Calculated properties

When ZrRu3B [Pm-3m, #221] (on the lattice of TaRu3B) is calculated with DFT (r2SCAN), the electron-phonon coupling strength λ is 0.214 and the mean free path l_e of conduction electrons at 300 K is 18.06 nm.
When PdCu3 [Pmm2] is calculated with DFT (PBEsol), the electron-phonon coupling strength λ is 0.119 and the mean free path l_e of conduction electrons at 300 K is 32.59 nm.
When TaW [Cmm2, #35] is calculated with DFT (r2SCAN), the electron-phonon coupling strength λ is 0.419 and the mean free path l_e of conduction electrons at 300 K is 9.242 nm.
We ran DFT (r2SCAN) on Heusler LuCu2In and found that its electron-phonon coupling strength λ is 0.326 and its mean free path l_e of conduction electrons at 300 K is 10.35 nm.
When Nb2Ti2CN3 [P2/m] (on the lattice of Nb2Mo2CN3) is calculated with DFT (r2SCAN), the electron-phonon coupling strength λ is 0.803 and the mean free path l_e of conduction electrons at 300 K is 2.506 nm.